{"formula": "ZrTi2Ga4", "sg": "I4/mmm", "xc": "AM05", "unit-cell volume (Z = 2) [Å³]": 226.4, "volume per atom [Å³]": 16.17}
{"formula": "orthorhombic IrNiGaBi", "sg": "Pmn2₁, orthorhombic", "xc": "r²SCAN", "unit-cell volume [Å³]": 143.2, "number of atoms in the cell": 8}
{"formula": "triclinic Ag₈Hg₃RhGe₄Te₈S₈", "sg": "P1, triclinic", "xc": "r²SCAN", "unit-cell volume (32 atoms) [Å³]": 852.2}
{"formula": "triclinic Cu₃As₂O₈", "sg": "P1̄, triclinic", "xc": "r²SCAN", "remark": "not the ground state", "unit-cell volume (Z = 1) [Å³]": 154.0}
{"formula": "rhombohedral K₄AgCl₅", "sg": "R3̄m, rhombohedral", "xc": "optPBE-vdW", "unit-cell volume (hexagonal axes) [Å³]": 876.6, "number of formula units Z": 3, "volume per atom [Å³]": 29.22}
{"formula": "rhombohedral Rb₅CuBi₂", "sg": "R3̄m, rhombohedral", "xc": "HSE06", "unit-cell volume (hexagonal axes, Z = 3) [Å³]": 1021}
{"formula": "tetragonal Mg₃Sc₂Os", "sg": "P4/mmm, tetragonal", "xc": "r²SCAN", "unit-cell volume (Z = 1) [Å³]": 126.1}
{"formula": "hexagonal Ti₃MnNi₂Al₃", "sg": "P6̄2m, hexagonal", "xc": "r²SCAN", "unit-cell volume (9 atoms) [Å³]": 125.7}
{"formula": "rhombohedral Cd₂Zn₃S₄Te", "sg": "R3m, rhombohedral", "xc": "PBE", "unit-cell volume (hexagonal axes) [Å³]": 725.7, "number of formula units Z": 3, "volume per atom [Å³]": 24.19}
{"formula": "cubic CaHfF₆", "sg": "Fm3̄m, cubic", "xc": "HSE06", "unit-cell volume (32 atoms) [Å³]": 621.5}
{"formula": "cubic Sr₂AuCu", "sg": "Fm3̄m, cubic", "xc": "vdW-DF-cx", "unit-cell volume (Z = 4) [Å³]": 416.5}
{"formula": "wurtzite CdTe", "sg": "P63mc", "xc": "PET-OMAD-S (machine-learned potential)", "unit-cell volume (4 atoms) [Å³]": 137.1, "volume per atom [Å³]": 34.27}
{"formula": "trigonal Pb₂CdS₂Se", "sg": "P3m1, trigonal", "xc": "PET-MAD-S 1.6 (machine-learned potential)", "unit-cell volume [Å³]": 152.0, "number of atoms in the cell": 6}
{"formula": "hexagonal HfCoIn", "sg": "P6̄2m, hexagonal", "xc": "r²SCAN", "unit-cell volume [Å³]": 155.5, "number of formula units Z": 3}
{"formula": "tetragonal WMoCuAl₅", "sg": "P4/mmm, tetragonal", "xc": "r²SCAN", "unit-cell volume [Å³]": 115.8, "number of formula units Z": 1}
{"formula": "cubic CaY₂Te₄", "sg": "Fd3̄m, cubic", "xc": "r²SCAN", "unit-cell volume (56 atoms) [Å³]": 2152}
{"formula": "trigonal Cs₂V₂Sb₂O₇", "sg": "P3̄m1, trigonal", "xc": "PBE+U", "unit-cell volume [Å³]": 292.8, "number of atoms in the cell": 13, "volume per atom [Å³]": 22.52}
{"formula": "rhombohedral Li₂Mg₃Cl₈", "sg": "R3̄m, rhombohedral", "xc": "r²SCAN", "unit-cell volume (hexagonal axes) [Å³]": 846.7, "number of atoms in the cell": 39}
{"formula": "tetragonal InGa₂Se₄", "sg": "P4̄2m, tetragonal", "xc": "r²SCAN+rVV10", "unit-cell volume [Å³]": 190.4, "number of formula units Z": 1, "volume per atom [Å³]": 27.20}
{"formula": "orthorhombic MgLaYO₄", "sg": "Aem2, orthorhombic", "xc": "r²SCAN", "unit-cell volume [Å³]": 364.1, "number of atoms in the cell": 28}
{"formula": "monoclinic La₂MgNbO₆", "sg": "P2₁/c, monoclinic", "xc": "r²SCAN", "unit-cell volume (20 atoms) [Å³]": 256.8, "volume per atom [Å³]": 12.84}
{"formula": "FeSi4As4", "sg": "P1", "xc": "r²SCAN", "unit-cell volume (Z = 1) [Å³]": 161.4}
{"formula": "monoclinic WGeAs", "sg": "C2/m, monoclinic", "xc": "PBEsol", "unit-cell volume [Å³]": 198.9, "number of atoms in the cell": 12}
{"formula": "orthorhombic InGaSeTe", "sg": "Fmmm, orthorhombic", "xc": "PET-OMAD-S (machine-learned potential)", "unit-cell volume (32 atoms) [Å³]": 855.4, "volume per atom [Å³]": 26.73}
{"formula": "trigonal Nb₃W₂Mo₄", "sg": "P3̄m1, trigonal", "xc": "vdW-DF3-opt2", "unit-cell volume (9 atoms) [Å³]": 146.2}
{"formula": "cubic Zr₃Ta₃N", "sg": "Fd3̄m, cubic", "xc": "r²SCAN", "unit-cell volume [Å³]": 2012, "number of formula units Z": 16}
{"formula": "trigonal WHf₂S₅Te", "sg": "P3m1, trigonal", "xc": "rVV10", "unit-cell volume [Å³]": 197.6, "number of atoms in the cell": 9}
{"formula": "tetragonal Li₂AlInSe₄", "sg": "I4̄, tetragonal", "xc": "PET-OMAD-S (machine-learned potential)", "unit-cell volume [Å³]": 389.1, "number of formula units Z": 2, "volume per atom [Å³]": 24.32}
{"formula": "melilite-type Nd₂Be₂SiO₇", "xc": "r²SCAN+rVV10", "unit-cell volume [Å³]": 269.8, "number of formula units Z": 2, "volume per atom [Å³]": 11.24}
{"formula": "monoclinic iron vanadate", "sg": "P2₁, monoclinic", "xc": "r²SCAN+U", "unit-cell volume (Z = 2) [Å³]": 121.9}
{"formula": "trigonal BaCaAu₂As₂", "sg": "P3̄m1, trigonal", "xc": "MACE-MPA-0 (machine-learned potential)", "unit-cell volume [Å³]": 152.2, "number of formula units Z": 1}
{"formula": "tetragonal lanthanum tantalate", "sg": "I4₁/amd, tetragonal", "xc": "vdW-DF-cx", "unit-cell volume (24 atoms) [Å³]": 396.8, "volume per atom [Å³]": 16.53}